crystal & space group & experiment & theory & result \\
\hline
Y4Zn2InAl & R-3m & - & r2SCAN & hull distance 20 meV atom⁻¹; cohesive energy of the solid 3.64 eV atom⁻¹; electronic DOS g(EF) 0.56 per eV per atom; band-structure Sommerfeld coefficient γ_band 10.48 mJ/(mol K²); density 5.45 g/cm³ \\
Ti2IrAu & P4/mmm & - & r2SCAN & hull distance 32 meV atom⁻¹; cohesive energy of the solid 5.66 eV atom⁻¹; electronic DOS g(EF) 0.85 per eV per atom; band-structure Sommerfeld coefficient γ_band 8.04 mJ/(mol K²); density 12.67 g/cm³; formation energy per atom including spin-orbit coupling -0.700 eV atom⁻¹ \\
Zr3Ti2TaN6 & C2/m & - & r2SCAN & hull distance 82 meV atom⁻¹; cohesive energy of the solid 7.03 eV atom⁻¹; electronic DOS g(EF) 0.40 per eV per atom; band-structure Sommerfeld coefficient γ_band 11.3 mJ/(mol K²); density 8.02 g/cm³; formation energy per atom including spin-orbit coupling -1.767 eV atom⁻¹ \\
HfZrAs & Pnma & - & r2SCAN & hull distance 16 meV atom⁻¹; cohesive energy of the solid 5.95 eV atom⁻¹; electronic DOS g(EF) 0.68 per eV per atom; band-structure Sommerfeld coefficient γ_band 4.80 mJ/(mol K²); density 9.76 g/cm³; formation energy per atom including spin-orbit coupling -0.973 eV atom⁻¹ \\
Ti5Fe4Ag & P4/mmm & - & r2SCAN & hull distance 36 meV atom⁻¹; cohesive energy of the solid 4.65 eV atom⁻¹; electronic DOS g(EF) 0.52 per eV per atom; band-structure Sommerfeld coefficient γ_band 12.4 mJ/(mol K²); density 6.78 g/cm³ \\
Ti3Mn & P4/mmm & - & r2SCAN & hull distance 49 meV atom⁻¹; cohesive energy of the solid 4.33 eV atom⁻¹; electronic DOS g(EF) 0.84 per eV per atom; band-structure Sommerfeld coefficient γ_band 7.92 mJ/(mol K²); density 5.40 g/cm³ \\
La2AuZn & Fm-3m & - & r2SCAN & hull distance 51 meV atom⁻¹; cohesive energy of the solid 3.75 eV atom⁻¹; electronic DOS g(EF) 0.71 per eV per atom; band-structure Sommerfeld coefficient γ_band 6.72 mJ/(mol K²); density 8.37 g/cm³; formation energy per atom including spin-orbit coupling -0.574 eV atom⁻¹ \\
SrPtZn & P-6m2 & - & r2SCAN & hull distance 12 meV atom⁻¹; cohesive energy of the solid 3.75 eV atom⁻¹; electronic DOS g(EF) 0.34 per eV per atom; band-structure Sommerfeld coefficient γ_band 2.43 mJ/(mol K²); density 8.16 g/cm³; formation energy per atom including spin-orbit coupling -0.730 eV atom⁻¹ \\
Ba2Pd3PtGa4 & P-4m2 & - & r2SCAN & hull distance 47 meV atom⁻¹; cohesive energy of the solid 4.08 eV atom⁻¹; electronic DOS g(EF) 0.52 per eV per atom; band-structure Sommerfeld coefficient γ_band 12.4 mJ/(mol K²); density 8.35 g/cm³; formation energy per atom including spin-orbit coupling -0.728 eV atom⁻¹ \\
ScRhIrGa & F-43m & - & r2SCAN & hull distance 0.0 meV atom⁻¹; cohesive energy of the solid 5.82 eV atom⁻¹; electronic DOS g(EF) 0.11 per eV per atom; band-structure Sommerfeld coefficient γ_band 1.04 mJ/(mol K²); density 11.41 g/cm³; formation energy per atom including spin-orbit coupling -0.944 eV atom⁻¹ \\
FePd3Sb8 & R-3 & - & r2SCAN & hull distance 47 meV atom⁻¹; cohesive energy of the solid 3.32 eV atom⁻¹; electronic DOS g(EF) 0.28 per eV per atom; band-structure Sommerfeld coefficient γ_band 7.9 mJ/(mol K²); density 8.15 g/cm³; formation energy per atom including spin-orbit coupling -0.210 eV atom⁻¹ \\
Ni7Si & Fm-3m & - & r2SCAN & hull distance 20 meV atom⁻¹; cohesive energy of the solid 4.85 eV atom⁻¹; electronic DOS g(EF) 0.85 per eV per atom; band-structure Sommerfeld coefficient γ_band 16.08 mJ/(mol K²); density 8.68 g/cm³ \\
CaLaCuSn & F-43m & - & r2SCAN & hull distance 132 meV atom⁻¹; cohesive energy of the solid 3.77 eV atom⁻¹; electronic DOS g(EF) 0.30 per eV per atom; band-structure Sommerfeld coefficient γ_band 2.84 mJ/(mol K²); density 5.56 g/cm³; formation energy per atom including spin-orbit coupling -0.484 eV atom⁻¹ \\
HfAgAuZn & F-43m & - & r2SCAN & hull distance 91 meV atom⁻¹; cohesive energy of the solid 3.79 eV atom⁻¹; electronic DOS g(EF) 0.34 per eV per atom; band-structure Sommerfeld coefficient γ_band 3.20 mJ/(mol K²); density 13.16 g/cm³; formation energy per atom including spin-orbit coupling -0.279 eV atom⁻¹ \\
TaRuRhIn & F-43m & - & r2SCAN & hull distance 68 meV atom⁻¹; cohesive energy of the solid 5.94 eV atom⁻¹; electronic DOS g(EF) 0.50 per eV per atom; band-structure Sommerfeld coefficient γ_band 4.72 mJ/(mol K²); density 12.92 g/cm³; formation energy per atom including spin-orbit coupling -0.421 eV atom⁻¹ \\
Zr5CuIn4 & P4/mmm & - & r2SCAN & hull distance 34 meV atom⁻¹; cohesive energy of the solid 4.56 eV atom⁻¹; electronic DOS g(EF) 0.57 per eV per atom; band-structure Sommerfeld coefficient γ_band 13.4 mJ/(mol K²); density 7.76 g/cm³ \\
Cs2SbCl6 & I4_1/amd & - & r²SCAN+rVV10 & hull distance 0.0 meV atom⁻¹; cohesive energy of the solid 3.06 eV atom⁻¹; electronic DOS g(EF) 0.27 per eV per atom; band-structure Sommerfeld coefficient γ_band 5.76 mJ/(mol K²); density 3.63 g/cm³; formation energy per atom including spin-orbit coupling -1.696 eV atom⁻¹ \\
ScPt2Si & Cmcm & - & r2SCAN & hull distance 0.0 meV atom⁻¹; cohesive energy of the solid 6.23 eV atom⁻¹; electronic DOS g(EF) 0.25 per eV per atom; band-structure Sommerfeld coefficient γ_band 2.32 mJ/(mol K²); density 12.11 g/cm³; formation energy per atom including spin-orbit coupling -1.192 eV atom⁻¹ \\
K3Li2CuF9 & P-3m1 & - & r2SCAN & hull distance 28 meV atom⁻¹; cohesive energy of the solid 3.73 eV atom⁻¹; electronic DOS g(EF) 0.65 per eV per atom; band-structure Sommerfeld coefficient γ_band 22.9 mJ/(mol K²); density 3.27 g/cm³ \\
Ce3Ru2In3 & C2/m & - & r2SCAN & hull distance 1 meV atom⁻¹; cohesive energy of the solid 4.58 eV atom⁻¹; electronic DOS g(EF) 0.68 per eV per atom; band-structure Sommerfeld coefficient γ_band 12.72 mJ/(mol K²); density 8.14 g/cm³ \\
ScAl3 & P63/mmc & ScAl3 (Pm-3m): density = 3.032 g/cm³ (X-ray density) & r2SCAN & hull distance 14 meV atom⁻¹; cohesive energy of the solid 4.17 eV atom⁻¹; electronic DOS g(EF) 0.24 per eV per atom; band-structure Sommerfeld coefficient γ_band 2.28 mJ/(mol K²); density 3.06 g/cm³ \\
SrCaAg3 & Cmcm & - & r2SCAN & hull distance 13 meV atom⁻¹; cohesive energy of the solid 2.78 eV atom⁻¹; electronic DOS g(EF) 0.47 per eV per atom; band-structure Sommerfeld coefficient γ_band 5.60 mJ/(mol K²); density 5.60 g/cm³ \\
FePd5Au4 & P4/mmm & - & r2SCAN & hull distance 11 meV atom⁻¹; cohesive energy of the solid 4.01 eV atom⁻¹; electronic DOS g(EF) 0.50 per eV per atom; band-structure Sommerfeld coefficient γ_band 11.7 mJ/(mol K²); density 14.51 g/cm³; formation energy per atom including spin-orbit coupling -0.128 eV atom⁻¹ \\
Sr2Au2BiP & P-6m2 & - & r²SCAN+rVV10 & hull distance 84 meV atom⁻¹; cohesive energy of the solid 3.79 eV atom⁻¹; electronic DOS g(EF) 0.05 per eV per atom; band-structure Sommerfeld coefficient γ_band 0.66 mJ/(mol K²); density 8.52 g/cm³; formation energy per atom including spin-orbit coupling -0.842 eV atom⁻¹ \\